First-principles data

Crystal, Symmetry, Theory, Polycrystalline longitudinal sound velocity [km/s], vt (polycrystal) [km/s], Debye temperature from elastic constants [K]
Nowotny–Juza lithium zinc nitride, -, PET-OMat-S+D3(BJ) (machine-learned potential), 7.021, 4.267, 662.3
Nb6GaPt, Pm-3, SevenNet-0 (machine-learned potential), 4.976, 2.207, 284.8
Ta2WCo, Fm-3m, SevenNet-0 (machine-learned potential), 4.254, 1.459, 197.1
Ba2GaTaO6, Fm-3m, PET-MAD-S 1.6 (machine-learned potential), 6.117, 3.519, 493.3
Al2Ga3N4P, Imm2, DFT-PBEsol, 7.656, 4.318, 615.9
La6Al3Zn2Cd, Cmmm, DFT-PBEsol, 3.701, 1.992, 222.6
Ba2Y2Li3Ag, I4mm, DFT-HSE06, 3.019, 1.686, 176.5
Zr2Ti3VO2, Imm2, DFT-r2SCAN, 6.923, 3.941, 536.4
Cr3Pd, Pm-3n, PET-OMat-S (machine-learned potential), 4.683, 2.522, 353.6
CsMg2Cd2As3, Pmmm, DFT-r2SCAN, 3.412, 1.985, 217.3
SrMgGa2, Fm-3m, MACE-MPA-0 (machine-learned potential), 3.173, 1.402, 164.2
Co6PtPd, Fm-3m, PET-OMat-S (machine-learned potential), 5.000, 2.885, 414.8
Ca4H7F, P-43m, DFT-r2SCAN, 7.103, 4.284, 595.1